Simulation summary

With MACE-MPA-0 (machine-learned potential), we obtain for LaY3Lu4O12 (space group Pm) a cell volume (Z = 1) of 277.4 Å³.